Simulation summary

r2SCAN run on Cu3SbTe4 in I-42m finished: density ρ = 6.12 g/cm^3, formation energy with respect to competing phases = 10 meV/atom, cohesion energy = 3.00 eV/atom, Fermi-level density of states = 0.26 per eV per atom
r2SCAN run on hexagonal Hf2Mn3Al intermetallic in P63/mmc, no. 194 finished: elastic stiffness constant C11 = 223 GPa, elastic stiffness constant C12 = 29.7 GPa, elastic stiffness constant C13 = 33.7 GPa, elastic stiffness constant C33 = 234 GPa, elastic stiffness constant C44 = 78.1 GPa
r2SCAN run on hexagonal Zr3IrAu2Al3 intermetallic in P-62m, no. 189 finished: average volume per atom = 18 Å^3/atom
HISS run on orthorhombic gallium aluminum arsenide (Ga3AlAs4) in Amm2, no. 38 finished: average volume per atom = 22 Å^3/atom
r2SCAN+rVV10 run on triclinic rubidium silver niobium bromide (RbAg2NbBr8) in P-1, no. 2 finished: average volume per atom = 32 Å^3/atom
r2SCAN run on rhombohedral ytterbium tin fluoride (YbSnF6) in R-3, no. 148 finished: magnitude of the Yb spin magnetic moment with spin-orbit coupling = 0.17 Bohr magnetons
HSE06 run on tetragonal Ti6MoCu intermetallic in I4/mmm, no. 139, (100)-oriented surface, t_film = 6.4 Å finished: DOS within ~0.2 eV of E_F = 0.714 states/eV per atom
r2SCAN+rVV10 with HSE06 band edges run on C8H8O2 in P21/c, C vacancy, site 4e at 0.16 0.02 0.38, in equilibrium with the phases into which the crystal would decompose finished: formation energy for E_F in the middle of the band gap = 0.66 eV